DFT results

Zn3MgCd2S6 [Pm, monoclinic]; GGA-PBEsol; density: 4.090 g/cm³; mean distance to the nearest neighbour: 2.373 Å; lattice constant a: 6.808 Å; lattice constant b: 3.924 Å; lattice constant c: 9.953 Å; β of the conventional cell: 103.2 °
Ga9Mg2Pr3 [Immm, orthorhombic]; r²SCAN; density: 6.37 g/cm³; energy above competing phases: 31 meV/atom; states at Fermi level: 0.30 per eV per atom
Pb4Zn2I11Br [Pm, monoclinic]; rVV10; density: 5.518 g/cm³; mean distance to the nearest neighbour: 3.005 Å; lattice constant a: 7.972 Å; lattice constant b: 4.401 Å; lattice constant c: 21.14 Å; β of the conventional cell: 98.78 °
Pt5Si3 [Pbam]; r²SCAN; density: 14.55 g/cm³; energy above competing phases: 202 meV/atom; cohesive energy: 5.85 eV/atom; states at Fermi level: 0.25 per eV per atom
NiSrC [C2/m, monoclinic]; r²SCAN; density: 4.75 g/cm³; energy above competing phases: 48 meV/atom; cohesive energy: 4.80 eV/atom; states at Fermi level: 0.33 per eV per atom
HfTi2Hg4 [I4/mmm]; r²SCAN; density: 12.98 g/cm³; energy above competing phases: 32 meV/atom; cohesive energy: 2.59 eV/atom; states at Fermi level: 0.61 per eV per atom
CoAlB2O6 [C2/c]; r2SCAN+U; density: 4.53 g/cm³; energy above competing phases: 37 meV/atom
CuSiNS [R3m, rhombohedral]; r²SCAN; density: 2.932 g/cm³; mean distance to the nearest neighbour: 1.750 Å; lattice constant a: 3.803 Å; lattice constant c: 18.68 Å; mean distance from the Si site to its first shell of neighbours: 1.558 Å
Ba2SnGeO6 [R-3m]; r²SCAN; density: 6.85 g/cm³; energy above competing phases: 36 meV/atom; cohesive energy: 5.27 eV/atom
HoTi2Al [P63/mmc]; r²SCAN; density: 5.51 g/cm³; energy above competing phases: 353 meV/atom; states at Fermi level: 0.92 per eV per atom
melt-quenched amorphous HfLuAlOxNy (Hf:Lu:Al = 50:38:12, O:N = 50:50); r2SCAN+rVV10 (remark: a learned potential made the glass); density: 9.20 g/cm³
Ga3Er5 [P6_3/mcm, hexagonal]; r²SCAN; density: 8.62 g/cm³
HgAg2GeTe4 [I-4, tetragonal]; r2SCAN+rVV10; density: 6.55 g/cm³; energy above competing phases: 7 meV/atom; cohesive energy: 2.73 eV/atom
Ni4CaS4O4 [C2/m, monoclinic]; GGA-PBEsol; density: 4.527 g/cm³; mean distance to the nearest neighbour: 1.952 Å; lattice constant a: 10.03 Å; lattice constant b: 5.844 Å; lattice constant c: 7.593 Å; β of the conventional cell: 129.6 °
CdNa2Te2 [Cmc2_1, orthorhombic]; r2SCAN+rVV10; density: 4.66 g/cm³; energy above competing phases: -5 meV/atom; cohesive energy: 2.61 eV/atom
Ni4ZrSc2Si4 [Immm, orthorhombic]; r²SCAN; density: 5.68 g/cm³; energy above competing phases: -3 meV/atom; cohesive energy: 5.52 eV/atom; states at Fermi level: 0.52 per eV per atom
OsTa5 [Cmmm, orthorhombic]; r²SCAN; density: 17.58 g/cm³; mean distance to the nearest neighbour: 2.788 Å; lattice constant a: 4.644 Å; lattice constant b: 13.82 Å; lattice constant c: 3.223 Å; mean distance from the Os site to its 8 nearest neighbours: 2.792 Å
Bi13Sc26La [P4mm, tetragonal]; r2SCAN+rVV10; density: 6.76 g/cm³; energy above competing phases: 23 meV/atom; cohesive energy: 4.33 eV/atom; states at Fermi level: 0.59 per eV per atom
Mn2SiS4 olivine; r2SCAN+rVV10; density: 3.26 g/cm³; energy above competing phases: -23 meV/atom; cohesive energy: 4.41 eV/atom [measured: Mn2SiS4 (phase not stated): density 3.17 g/cm³ (orthorhombic, X-ray density)]
Zr2Al3 [Fdd2]; r²SCAN; density: 4.70 g/cm³; energy above competing phases: 8 meV/atom; cohesive energy: 5.00 eV/atom; states at Fermi level: 0.49 per eV per atom [measured: density 4.7 g/cm³ (X-ray density)]
Ga2ScLa [Fm-3m, cubic]; r²SCAN; density: 5.883 g/cm³; mean distance to the nearest neighbour: 3.095 Å; lattice constant a: 7.147 Å; mean distance from the Ga site to its 8 nearest neighbours: 3.095 Å
TaRhO4 [Cmmm, orthorhombic]; r²SCAN; density: 8.63 g/cm³; energy above competing phases: 53 meV/atom; cohesive energy: 6.27 eV/atom
Mg2BN2Cl [R-3m, rhombohedral]; r²SCAN; density: 2.53 g/cm³; energy above competing phases: 0 meV/atom; cohesive energy: 4.80 eV/atom [measured: Mg2BN2Cl (orthorhombic): density 2.385 g/cm³ (powder, X-ray density)]
Al4MgLi2Te8 [P-4, tetragonal]; r2SCAN+rVV10; density: 4.16 g/cm³; energy above competing phases: 28 meV/atom; cohesive energy: 3.40 eV/atom
AlCaSi2 [P-3m1, trigonal]; r2SCANh; density: 2.43 g/cm³; energy above competing phases: 29 meV/atom
VRbBr3 [P6_3/mmc, hexagonal]; r²SCAN; density: 4.10 g/cm³; energy above competing phases: -33 meV/atom; cohesive energy: 3.50 eV/atom
RuYO4 [P2_1/c, monoclinic]; r²SCAN; density: 5.88 g/cm³; energy above competing phases: -33 meV/atom; cohesive energy: 5.93 eV/atom
VCuSrSe3 [P2_1/m, monoclinic]; r²SCAN; density: 5.49 g/cm³
melt-quenched amorphous In0.12Ag0.05Ge0.17Te0.66; r2SCAN+rVV10 (remark: a learned potential made the glass); density: 5.81 g/cm³
Nb2Hf2Ge3 [C2/m, monoclinic]; r²SCAN; density: 9.957 g/cm³; mean distance to the nearest neighbour: 2.698 Å; lattice constant a: 10.73 Å; lattice constant b: 3.640 Å; lattice constant c: 7.042 Å; β of the conventional cell: 112.7 °
Fe11Si5 [Pm-3m, cubic]; r²SCAN; density: 7.40 g/cm³; energy above competing phases: 64 meV/atom; cohesive energy: 4.83 eV/atom; states at Fermi level: 0.53 per eV per atom
Ba2TbNbO6 [I4/m]; r²SCAN; density: 6.80 g/cm³